* Zn<sub>9</sub>Pd<sub>3</sub>Sr (space group C2/m, no. 12): r²SCAN colour CIELAB (L*) 87, colour CIELAB (a*) 0.00, colour CIELAB (b*) 8, colour CIELAB (C*) 8
* AlIn<sub>4</sub>Mg<sub>3</sub>Ba<sub>2</sub> (space group P-4m2, no. 115): r²SCAN colour CIELAB (L*) 79, colour CIELAB (a*) -2, colour CIELAB (b*) -5, colour CIELAB (C*) 5
* AlTaMn<sub>2</sub> (space group P4/mmm, no. 123): r²SCAN colour CIELAB (L*) 75, colour CIELAB (a*) 1, colour CIELAB (b*) -1, colour CIELAB (C*) 2
* TaCr<sub>2</sub>O<sub>6</sub> (space group P-31m, no. 162): r2SCAN+U colour CIELAB (L*) 50, colour CIELAB (a*) -1, colour CIELAB (b*) -3, colour CIELAB (C*) 3
* Sn<sub>4</sub>Cu<sub>3</sub>IrCa<sub>2</sub> (space group P-4m2, no. 115): r²SCAN colour CIELAB (L*) 78, colour CIELAB (a*) 8, colour CIELAB (b*) 8, colour CIELAB (C*) 11
* IrMgB<sub>4</sub> (space group Pbam, no. 55): r²SCAN colour CIELAB (L*) 69, colour CIELAB (a*) -3, colour CIELAB (b*) 3, colour CIELAB (C*) 4
* Mo<sub>6</sub>W<sub>5</sub>V (space group Immm, no. 71): r²SCAN colour CIELAB (L*) 79, colour CIELAB (a*) 2, colour CIELAB (b*) 0.00, colour CIELAB (C*) 2
* CuY<sub>3</sub>Ge<sub>3</sub> (space group C2/m, no. 12): r²SCAN colour CIELAB (L*) 74, colour CIELAB (a*) -1, colour CIELAB (b*) 1, colour CIELAB (C*) 2
* niobium trisulphide (space group P2<sub>1</sub>/m, no. 11): r2SCAN+rVV10 colour CIELAB (L*) 68, colour CIELAB (a*) -1, colour CIELAB (b*) 13, colour CIELAB (C*) 13
* ZrTa2P (space group Cmcm): r²SCAN colour CIELAB (L*) 76, colour CIELAB (a*) 2, colour CIELAB (b*) 2, colour CIELAB (C*) 3
* ZnAu<sub>4</sub>Ca (space group Cmcm, no. 63): r²SCAN colour CIELAB (L*) 89, colour CIELAB (a*) -1, colour CIELAB (b*) 9, colour CIELAB (C*) 9
* IrNi<sub>6</sub>Cr (space group I4/mmm, no. 139): r²SCAN colour CIELAB (L*) 86, colour CIELAB (a*) 1, colour CIELAB (b*) -1, colour CIELAB (C*) 1
* RhKP (space group P4/nmm, no. 129): r2SCAN+rVV10 colour CIELAB (L*) 58, colour CIELAB (a*) -3, colour CIELAB (b*) -14, colour CIELAB (C*) 14
* AuPd<sub>2</sub>Y<sub>3</sub> (space group P4/mmm, no. 123): r²SCAN colour CIELAB (L*) 73, colour CIELAB (a*) 9, colour CIELAB (b*) 20, colour CIELAB (C*) 22
* Cu6Zn5 (space group Immm): r²SCAN colour CIELAB (L*) 87, colour CIELAB (a*) 4, colour CIELAB (b*) 15, colour CIELAB (C*) 16
* TmPdIn (space group P-62m): r²SCAN colour CIELAB (L*) 75, colour CIELAB (b*) -3, colour CIELAB (C*) 3
* InPd<sub>3</sub>Na<sub>2</sub> (space group R-3m, no. 166): r²SCAN colour CIELAB (L*) 80, colour CIELAB (a*) 1, colour CIELAB (b*) 0.00, colour CIELAB (C*) 1
* Au<sub>4</sub>Cu<sub>5</sub>Ta (space group P4/mmm, no. 123): r²SCAN colour CIELAB (L*) 82, colour CIELAB (a*) -3, colour CIELAB (b*) 6, colour CIELAB (C*) 7
* Ag<sub>3</sub>Ba<sub>2</sub>Ge (space group Pmm2, no. 25): r²SCAN colour CIELAB (L*) 77, colour CIELAB (a*) -5, colour CIELAB (b*) 5, colour CIELAB (C*) 7
* ordered Ba<sub>0.5</sub>Ca<sub>0.5</sub>AuIn (space group P-3m1, no. 164): r²SCAN colour CIELAB (L*) 82, colour CIELAB (a*) -6, colour CIELAB (b*) 7, colour CIELAB (C*) 9
* Pt<sub>3</sub>TaY<sub>2</sub>Si<sub>4</sub> (space group P-4m2, no. 115): r²SCAN colour CIELAB (L*) 76, colour CIELAB (a*) 2, colour CIELAB (b*) 4, colour CIELAB (C*) 5
* ordered Sr<sub>0.5</sub>Ca<sub>0.5</sub>ZnBi<sub>2</sub> (space group I4mm, no. 107): r2SCAN+rVV10 colour CIELAB (L*) 73, colour CIELAB (a*) -1, colour CIELAB (b*) -12, colour CIELAB (C*) 12
* ZrInCuTe<sub>2</sub>Se (space group Cmcm, no. 63): r2SCAN+rVV10 colour CIELAB (L*) 74, colour CIELAB (a*) 2, colour CIELAB (b*) 0.00, colour CIELAB (C*) 2
* Ta4Sn (space group C2/m): r²SCAN colour CIELAB (L*) 79, colour CIELAB (a*) 0.00, colour CIELAB (b*) 3, colour CIELAB (C*) 3
* InRuY<sub>3</sub> (space group Fmmm, no. 69): r²SCAN colour CIELAB (L*) 77, colour CIELAB (a*) 0.00, colour CIELAB (b*) 2, colour CIELAB (C*) 2
* Al<sub>2</sub>YbGe<sub>2</sub> (space group P-3m1, no. 164): r²SCAN colour CIELAB (L*) 71, colour CIELAB (a*) 2, colour CIELAB (b*) -6, colour CIELAB (C*) 6
* Sr2PtZn3Al4 (space group P-4m2): r²SCAN colour CIELAB (L*) 80, colour CIELAB (a*) 3, colour CIELAB (b*) 3, colour CIELAB (C*) 4
* Ir<sub>3</sub>Ca<sub>2</sub>Ge<sub>5</sub> (space group Ibam, no. 72): r²SCAN colour CIELAB (L*) 72, colour CIELAB (a*) 2, colour CIELAB (b*) 3, colour CIELAB (C*) 3
* Zr<sub>8</sub>Te<sub>2</sub>S (space group C2/m, no. 12): r²SCAN colour CIELAB (L*) 78, colour CIELAB (a*) 0.00, colour CIELAB (b*) 2, colour CIELAB (C*) 2
* Al<sub>5</sub>Se<sub>8</sub> (space group F-43m, no. 216): r²SCAN colour CIELAB (L*) 48, colour CIELAB (a*) -2, colour CIELAB (b*) -7, colour CIELAB (C*) 8
* Sc2N (space group R-3m): r²SCAN colour CIELAB (L*) 70, colour CIELAB (a*) 2, colour CIELAB (b*) 20, colour CIELAB (C*) 20
* InZnAu<sub>14</sub> (space group P4/mmm, no. 123): r²SCAN colour CIELAB (L*) 84, colour CIELAB (a*) 17, colour CIELAB (b*) 17, colour CIELAB (C*) 24